First-principles data

Compound	Space group	Method	Result
HfTiGe2O8	Immm, #71	LDA	unit-cell volume 244.8 Å³; number of formula units Z 2; volume per atom 10.20 Å³
Sn	P63/mmc, #194	PBE	unit-cell volume (8 atoms) 294.7 Å³
K4Li4SeS3	I4mm, #107	PET-OMAD-S (machine-learned potential)	unit-cell volume 520.6 Å³; number of formula units Z 2
ordered Si0.5Ge0.5	P3m1, #156	r2SCAN	unit-cell volume 171.2 Å³; number of atoms in the cell 8
V4ZnAsN2	P-6m2	r2SCAN	unit-cell volume (Z = 1) 93.60 Å³; volume per atom 11.70 Å³
YZrSb	I4/mmm, #139	r2SCAN	unit-cell volume 305.0 Å³; number of atoms in the cell 12
Sr3La4O9	R3, #146	MACE-MPA-0 (machine-learned potential)	unit-cell volume (hexagonal axes, Z = 3) 905.5 Å³; volume per atom 18.87 Å³
Ca6ZnGa	I4/mmm, #139	r2SCAN	unit-cell volume 532.2 Å³; number of formula units Z 2; volume per atom 33.26 Å³
BAsO3	P213, #198	r2SCAN	unit-cell volume 448.4 Å³; number of atoms in the cell 20; volume per atom 22.42 Å³
ZrTi3O8	Immm, #71	rigid-ion Morse (force field)	unit-cell volume 266.0 Å³; number of formula units Z 2
ordered Sc0.75In0.25N	Pmmm, #47	PBEsol	unit-cell volume 92.43 Å³; number of atoms in the cell 8; volume per atom 11.55 Å³
NaCu2VSe4	P-42m, #111	r²SCAN+rVV10	unit-cell volume (Z = 1) 213.8 Å³